Simulation summary

| Compound | Symmetry | Theory | Result |
|---|---|---|---|
| AgCNS | R3m, no. 160 | DFT (LDA) | cell volume V (hexagonal axes, Z = 3) 244.7 Å³; volume per atom 20.39 Å³ |
| CoPd2ZrO6 | P63/mcm | r2SCAN+U | cell volume V 247.0 Å³; number of atoms in the cell 20; volume per atom 12.35 Å³ |